Calculated properties

When electrons in YBiSn2O7 [Imma] is calculated with r2SCAN with spin–orbit coupling, the highest power factor over relaxation time (with a coefficient of at least 100 microvolt per K, 300 K) is 3.2 ×10¹⁰ W/(m K² s).

When conduction-band electrons in PbZrO3 (lead zirconium oxide) [P21/c] is calculated with HSE06 with spin–orbit coupling, the highest power factor over relaxation time (300 K) is 14 ×10¹⁰ W/(m K² s), the highest power factor over relaxation time (600 K) is 28 ×10¹⁰ W/(m K² s) and the highest power factor over relaxation time (900 K) is 37 ×10¹⁰ W/(m K² s).

We ran HSE06 with spin–orbit coupling on conduction-band electrons in Sb2S3 [P21/m] and found that its highest power factor over relaxation time (300 K) is 13 ×10¹⁰ W/(m K² s), its highest power factor over relaxation time (600 K) is 30 ×10¹⁰ W/(m K² s) and its highest power factor over relaxation time (900 K) is 46 ×10¹⁰ W/(m K² s).

We ran HSE06 with spin–orbit coupling on holes in Cu2WS4 [P-42m] and found that its highest power factor over relaxation time (300 K) is 18 ×10¹⁰ W/(m K² s), its highest power factor over relaxation time (600 K) is 43 ×10¹⁰ W/(m K² s) and its highest power factor over relaxation time (900 K) is 61 ×10¹⁰ W/(m K² s).

When electrons in WO2(SeO3) [Cc] is calculated with HSE06 with spin–orbit coupling, the highest power factor over relaxation time (300 K) is 28 ×10¹⁰ W/(m K² s), the highest power factor over relaxation time (600 K) is 41 ×10¹⁰ W/(m K² s) and the highest power factor over relaxation time (900 K) is 49 ×10¹⁰ W/(m K² s).